- MgV4O10·4H2O [P-1]: r2SCAN+U nearest neighbours (O–H) 0.97 Å, nearest neighbours (V–O) 1.61 Å, nearest neighbours (Mg–O) 2.01 Å
- Ag2InGaS4 [I-4], Ga on In's site, in the growth that favours it most: r2SCAN with HSE06 band edges formation energy with Fermi level at valence band top (charge 0) 0.08 eV
- SrMnN2 [Cmce]: DFT (r2SCAN) quadrupole coupling size (Mn) 36.4 MHz, highest NQR line (Mn) 10.8 MHz
- BaZn2SnSi [I4mm]: DFT (r2SCAN) states at Fermi level with spin-orbit coupling 0.18 per eV per atom